DFT results

Calculations on BrLuSe (Pmmn) with r2SCAN+rVV10 yield a cell volume (Z = 2) of 174.0 Å³ and a volume per atom of 29.00 Å³.

With r2SCAN+rVV10, we obtain for the nickel hafnium nitride NiHfN2 (I41/amd) (remark: not the ground state; doubtful) a unit cell volume of 163.8 Å³ and a number of atoms in the cell of 16.

With r2SCAN+rVV10, we obtain for the iron palladium antimonide FePdSb6 (Pn-3) a unit cell volume (32 atoms) of 779.2 Å³.

With PET-MAD-S 1.6+D3(BJ) (machine-learned potential), we obtain for the cesium copper selenide CsCu3Se2 (P-3m1) a conventional cell volume (6 atoms) of 170.1 Å³.

With DFT-r2SCAN, we obtain for Ge2N4Si (R-3) a cell volume (hexagonal axes, Z = 18) of 1473 Å³ and a volume per atom of 11.69 Å³.

With DFT-r2SCAN, we obtain for As2Ca3Li2Mg3NaSbTe3 (P3m1) a conventional cell volume of 399.0 Å³ and a number of atoms in the cell of 15.

Calculations on the Hf-Ni-Al compound HfNiAl (P-62m) with PET-OMat-S (machine-learned potential) yield a cell volume (Z = 3) of 140.6 Å³.

Calculations on the titanium gallium aluminum antimonide TiGaAl2Sb4 (P-4m2) with PET-OMat-S (machine-learned potential) yield a volume of the unit cell (Z = 1) of 245.4 Å³.